First-principles data

DFT-r2SCAN run on Mg2CdZnS4 [I-42m] (remark: signs depend on the cell's orientation) finished: piezoelectric stress coefficient e14 = -0.26 C/m2, piezoelectric stress coefficient e36 = -0.28 C/m2